Simulation summary

| Formula | Symmetry | Method | Result |
|---|---|---|---|
| Hg2UO4 | P2/m | r2SCAN+rVV10 | unit cell volume (Z = 1) 119.1 Å³ |
| hexagonal Y5Mg | #187 | r²SCAN | unit cell volume 193.2 Å³; number of formula units Z 1 |
| monoclinic Ag2HgGeTe2S2 | #5 | r²SCAN | unit cell volume (16 atoms) 439.8 Å³ |
| monoclinic La2Hf4O11 | #5 | r²SCAN | unit cell volume 436.6 Å³; number of formula units Z 2 |
| monoclinic BaMnO(PO4) | #12 | r2SCAN+U | unit cell volume 468.8 Å³; number of formula units Z 4 |
| tetragonal CSe2 | #136 | r2SCAN+D3(BJ) | unit cell volume 184.5 Å³; number of atoms in the cell 6 |
| rhombohedral NaInO2 | #166 | LDA | unit cell volume (hexagonal axes) 142.8 Å³; number of atoms in the cell 12; volume per atom 11.90 Å³ |
| tetragonal Mg3Pd2Cu | #123 | GGA-PBEsol | unit cell volume (6 atoms) 92.16 Å³; volume per atom 15.36 Å³ |
| rhombohedral ScTi2Co9 | #166 | r²SCAN | unit cell volume (hexagonal axes) 453.2 Å³; number of atoms in the cell 36 |
| orthorhombic Hf4NiPt3 | #25 | r²SCAN | unit cell volume (8 atoms) 144.6 Å³ |
| orthorhombic TiWCu6 | #25 | PET-OMAD-S (machine-learned potential) | unit cell volume 99.39 Å³; number of formula units Z 1 |
| tetragonal Na2HgSnSe4 | #121 | HSE | unit cell volume (Z = 2) 415.0 Å³ |
| quartz (SiO2) | #154 | GGA-PBEsol | unit cell volume (Z = 3) 115.3 Å³ |
| rhombohedral HfMoC2 | #160 | r²SCAN | unit cell volume (hexagonal axes, Z = 3) 136.9 Å³; volume per atom 11.41 Å³ |
| LuFe6Ge6 | P6/mmm | GGA-PBE | unit cell volume (Z = 1) 181.0 Å³; volume per atom 13.92 Å³ |
| orthorhombic RuP | #71 | PET-MAD-S 1.6 (machine-learned potential) | unit cell volume (8 atoms) 107.2 Å³ |
| orthorhombic SrSnSe2 | #26 | r²SCAN | unit cell volume (8 atoms) 241.5 Å³ |
| hexagonal Sr3SeTe2 | #187 | PET-OMat-S (machine-learned potential) | unit cell volume (Z = 1) 216.0 Å³ |
| monoclinic CuNiO2 | #12 | SevenNet-l3i5 (machine-learned potential) | unit cell volume (Z = 2) 79.92 Å³ |
| tetragonal ordered NbMo2.5W0.5 | #139 | PET-MAD-S 1.6 (machine-learned potential) | unit cell volume (16 atoms) 259.7 Å³ |
| trigonal PdHfS2 | #156 | r2SCAN+rVV10 | unit cell volume (4 atoms) 76.00 Å³; volume per atom 19.00 Å³ |
| orthorhombic ordered In0.6Ga0.4P | #44 | GGA-PBEsol | unit cell volume 463.0 Å³; number of atoms in the cell 20 |
| orthorhombic La4CS2 | #65 | r²SCAN | unit cell volume 392.0 Å³; number of formula units Z 2 |
| rhombohedral Ge2TeSe | #160 | HSE | unit cell volume (hexagonal axes) 307.1 Å³; number of formula units Z 3; volume per atom 25.59 Å³ |